trigonal K$_{3}$AtBr$_{2}$ (space group P$\bar{3}$m1)
functional: r2SCAN+rVV10
electron occupation of the 3p subshell per potassium atom: 6.0
centroid of the occupied K 3p PDOS (E$_{VBM}$ = 0): -12.78 eV
electron occupation of the 6p subshell per astatine atom: 5.7
centroid of the occupied At 6p PDOS (E$_{VBM}$ = 0): -0.73 eV
electron occupation of the 4p subshell per bromine atom: 5.8
centroid of the occupied Br 4p PDOS (E$_{VBM}$ = 0): -1.82 eV

trigonal WRe$_{3}$Be$_{8}$ (space group P3m1)
functional: r2SCAN meta-GGA
reflectivity (450 nm): 51 %
reflectivity (550 nm): 58 %
reflectivity (633 nm): 55 %
reflectivity (650 nm): 55 %

rhombohedral RbFeF$_{6}$ (space group R$\bar{3}$m), same cell size and shape as RbRuF$_{6}$
functional: HSE06 hybrid DFT
lowest ω$_{opt}$(Γ) (< 0 if imaginary): 19.07 cm⁻¹

hexagonal Sr(SH)Br (space group P6$_{3}$mc)
functional: at 0 K, r2SCAN+rVV10
largest linear electro-optic coefficient at constant strain: 1.23 pm/V
maximum clamped electro-optic figure of merit n³r: 5.7 pm/V
clamped (n³r/ε)_max with ε along the field: 1.35 pm/V